## HfZrO$_{4}$ (space group Pc, no. 7), La$_{Hf}$–Ta$_{Hf}$, an ordered alloy
hybrid DFT (HSE06) results
binding energy E$_{b}$ (isolated defects minus complex) for La$_{Hf}$ (q = 0) + Ta$_{Hf}$ (q = +1) -> (La$_{Hf}$-Ta$_{Hf}$) (q = +1): 0.14 eV
binding energy E$_{b}$ (isolated defects minus complex) for La$_{Hf}$ (q = -1) + Ta$_{Hf}$ (q = +1) -> (La$_{Hf}$-Ta$_{Hf}$) (q = 0): 0.27 eV
binding energy E$_{b}$ (isolated defects minus complex) for La$_{Hf}$ (q = -1) + Ta$_{Hf}$ (q = 0) -> (La$_{Hf}$-Ta$_{Hf}$) (q = -1): 0.09 eV
binding energy E$_{b}$ (isolated defects minus complex) for La$_{Hf}$ (q = -1) + Ta$_{Hf}$ (q = -1) -> (La$_{Hf}$-Ta$_{Hf}$) (q = -2): 0.00 eV

## YZnAsS (space group R$\bar{3}$m, no. 166)
r²SCAN+D3(BJ) results
hole effective mass (harmonic mean over directions): 0.417 m_e

## Hf$_{2}$Zr$_{2}$C$_{3}$O (space group R$\bar{3}$m, no. 166)
DFT (r2SCAN) results
incompressibility: 225 GPa

## SrCaO$_{4}$ (space group C2, no. 5)
PBEsol+D3(BJ) results
hole effective mass (harmonic mean over directions): 1.499 m_e